DFT results

* NaHgSbS$_{4}$ (space group #82): DFT (LDA) volume of the unit cell 371.7 Å³, number of atoms in the cell 14
* nickel monocarbide (space group #166): r²SCAN+rVV10 volume of the unit cell (hexagonal axes, Z = 12) 213.6 Å³, volume per atom 8.900 Å³
* Cu$_{6}$In$_{3}$Sc$_{2}$GaO$_{12}$ (space group #162): DFT-PBE volume of the unit cell (24 atoms) 324.9 Å³, volume per atom 13.54 Å³
* Rb3Na2I5 (space group Immm): SevenNet-l3i5+D3(BJ) (machine-learned potential) volume of the unit cell (20 atoms) 804.7 Å³
* Bi3O2S3 (space group I4/mmm): r²SCAN+rVV10 volume of the unit cell 657.3 Å³, number of atoms in the cell 32
* Pb5S2Se2Te (space group I-4m2): SevenNet-l3i5 (machine-learned potential) volume of the unit cell 820.7 Å³, number of formula units Z 2
* ordered IrAs$_{0.5}$P$_{1.5}$ (space group #4): r²SCAN+rVV10 volume of the unit cell (12 atoms) 188.6 Å³
* SBr$_{3}$Cl (space group #7): r²SCAN+rVV10 volume of the unit cell 302.0 Å³, number of atoms in the cell 10
* YPtF7 (space group P21/c): r²SCAN0 volume of the unit cell (36 atoms) 496.8 Å³
* Ta4Cu3 (space group P6/mmm): OFR2 volume of the unit cell (Z = 1) 104.7 Å³
* KHgO (space group C2/m): DFT-PBEsol volume of the unit cell (12 atoms) 297.4 Å³
* CsNi$_{4}$Rh$_{4}$Zn$_{2}$As$_{4}$ (space group #123): r²SCAN+rVV10 volume of the unit cell (Z = 1) 248.4 Å³